DFT results

We ran r2SCAN with HSE06 band edges on a H interstitial defect in KTlO2 (R-3m) (in the growth that favours it most) and found that its formation energy for EF in the middle of the band gap is 0.16 eV.

We ran r2SCAN+rVV10 with HSE06 band edges on a substitutional Mg impurity at the In site in HgIn4P4S (R3m) (site 3a at 0 0 0.6, in the growth that favours it most) and found that its formation energy for EF in the middle of the band gap is 1.61 eV.

When a substitutional P impurity at the S site in HfS2 (R-3m) (site 6c at 0 0 0.38, in the growth that favours it most) is calculated with r2SCAN+rVV10 with HSE06 band edges (remark: further charges may be stable), the formation energy for EF in the middle of the band gap is 1.68 eV.

We ran r2SCAN+rVV10 with HSE06 band edges on Tb on Ag's site in Ag2SnTeS2 (Imm2) (in the growth that favours it most) (remark: further charges may be stable) and found that its formation energy for EF in the middle of the band gap is 1.65 eV.

We ran r2SCAN with HSE06 band edges on a substitutional Zr impurity at the Y site in rock-salt YN (in the growth that favours it most) (remark: further charges may be stable; Its formation energy is below zero at every Fermi level, so either the crystal takes up this defect in bulk, or a competing phase that would limit it isn't listed) and found that its formation energy for EF in the middle of the band gap is -0.89 eV.

We ran r2SCAN with HSE06 band edges on a P vacancy in NaZnP (P4/nmm) (in the growth that favours it most) (remark: further charges may be stable) and found that its formation energy for EF in the middle of the band gap is 1.61 eV.

We ran r2SCAN+rVV10 with HSE06 band edges on an Ag-on-K antisite defect in K3Ag3As2 (R-3m) (site 6c at 0 0 0.41, in the growth that favours it most) and found that its formation energy for EF in the middle of the band gap is 0.95 eV.

When a H interstitial defect in orthorhombic Y2W3O12 (in the growth that favours it most) is calculated with r2SCAN with HSE06 band edges, the formation energy for EF in the middle of the band gap is 0.91 eV.

When a S-on-Zn antisite defect in Dy2ZnS4 (Pnma) (in the growth that favours it most) is calculated with r2SCAN with HSE06 band edges, the formation energy for EF in the middle of the band gap is 1.09 eV.

When a substitutional Ni impurity at the Sr site in beta-SrCN2 (R-3m) (in the growth that favours it most) is calculated with r2SCAN with HSE06 band edges, the formation energy for EF in the middle of the band gap is 3.70 eV.

We ran r2SCAN+rVV10 with HSE06 band edges on N on Se's site in TeSe5 (C2) (site 4c at 0.11 0.61 0.34, in the growth that favours it most) and found that its formation energy for EF in the middle of the band gap is 3.35 eV.

When an O vacancy in Mg6CdZnO8 (P4/mmm) (site 2f at 0 0.5 0, in the growth that favours it most) is calculated with r2SCAN with HSE06 band edges (remark: further charges may be stable), the formation energy for EF in the middle of the band gap is 1.64 eV.

When a substitutional F impurity at the O site in InAlO3 (P63/mmc) (site 4f at 1/3 2/3 0.09, in the growth that favours it most) is calculated with r2SCAN with HSE06 band edges, the formation energy for EF in the middle of the band gap is -0.40 eV.

We ran r2SCAN with HSE06 band edges on a H interstitial defect in HfTiO4 (P-1) (in the growth that favours it most) (remark: further charges may be stable) and found that its formation energy for EF in the middle of the band gap is 0.22 eV.

When a substitutional N impurity at the Se site in Cd2SeS (P-4m2) (in the growth that favours it most) is calculated with r2SCAN+rVV10 with HSE06 band edges (remark: further charges may be stable), the formation energy for EF in the middle of the band gap is 2.97 eV.

When a Zn vacancy in ZnGa2GeN4 (I-42m) (in equilibrium with the phases into which the crystal would decompose) is calculated with r2SCAN with HSE06 band edges, the formation energy for EF in the middle of the band gap is 5.04 eV.

When a substitutional P impurity at the Si site in BaSi2O5 (C2/c) (site 8f at 0.07 0.11 0.77, in the growth that favours it most) is calculated with r2SCAN with HSE06 band edges, the formation energy for EF in the middle of the band gap is 0.60 eV.

We ran r2SCAN with HSE06 band edges on C on N's site in YSc2N3 (P-3m1) (site 1b at 0 0 0.5, in the growth that favours it most) and found that its formation energy for EF in the middle of the band gap is 1.05 eV.

We ran r2SCAN+rVV10 with HSE06 band edges on S vacancy in Ag2HgSnSeS3 (Cm) (site 4b at 0.36 0.26 0.24, in the growth that favours it most) (remark: further charges may be stable) and found that its formation energy for EF in the middle of the band gap is 1.25 eV.

We ran r2SCAN with HSE06 band edges on a substitutional Sn impurity at the In site in ScInS2 (R-3m) (in the growth that favours it most) and found that its formation energy for EF in the middle of the band gap is 0.96 eV.

When a Sb vacancy in wurtzite-derived Mg2SbN3 (Cmc21) (in equilibrium with the phases into which the crystal would decompose) is calculated with r2SCAN with HSE06 band edges, the formation energy for EF in the middle of the band gap is 3.01 eV.

When a Cu-on-In antisite defect in CuIn3P2Te2 (P-4m2) (site 1d at 0 0 0.5, in the growth that favours it most) is calculated with r2SCAN+rVV10 with HSE06 band edges (remark: further charges may be stable), the formation energy for EF in the middle of the band gap is 0.86 eV.

We ran r2SCAN with HSE06 band edges on a substitutional As impurity at the Si site in BeSiP2 (I-42d) (in the growth that favours it most) and found that its formation energy for EF in the middle of the band gap is 0.89 eV.

When a H interstitial defect in AgInSeS (Cc) (in the growth that favours it most) is calculated with r2SCAN+rVV10 with HSE06 band edges, the formation energy for EF in the middle of the band gap is 1.13 eV.

We ran r2SCAN with HSE06 band edges on an O vacancy in delafossite CuInO2 (in the growth that favours it most) (remark: further charges may be stable) and found that its formation energy for EF in the middle of the band gap is 2.62 eV.

When a substitutional La impurity at the Pb site in alpha-PbO (P4/nmm) (in the growth that favours it most) is calculated with r2SCAN+rVV10 with HSE06 band edges (remark: further charges may be stable), the formation energy for EF in the middle of the band gap is 1.13 eV.

When a Tl vacancy in TlBiTe2 (R-3m) (in the growth that favours it most) is calculated with r2SCAN+rVV10 with HSE06 band edges, the formation energy for EF in the middle of the band gap is 0.01 eV.

We ran r2SCAN with HSE06 band edges on a substitutional N impurity at the O site in bodieite (Bi2(SO4)(TeO3)2) (site 8f at 0.2 0.39 0.01, in the growth that favours it most) (remark: further charges may be stable) and found that its formation energy for EF in the middle of the band gap is 2.94 eV.

We ran r2SCAN with HSE06 band edges on a substitutional N impurity at the O site in Ba2Ca(BO3)2 (C2/m) (site 8j at 0.02 0.28 0.27, in the growth that favours it most) and found that its formation energy for EF in the middle of the band gap is 1.75 eV.

We ran r2SCAN with HSE06 band edges on an As-on-P antisite defect in Zn2Ge2AsP3 (C2) (site 4c at 0.25 0.26 0.74, in the growth that favours it most) and found that its formation energy for EF in the middle of the band gap is 0.04 eV.

We ran r2SCAN+rVV10 with HSE06 band edges on interstitial H in SnPO3F (P21/c) (in the growth that favours it most) and found that its formation energy for EF in the middle of the band gap is 1.47 eV.

When an O vacancy in AlVO4 (I-4) (in the growth that favours it most) is calculated with r2SCAN with HSE06 band edges (remark: further charges may be stable), the formation energy for EF in the middle of the band gap is 3.76 eV.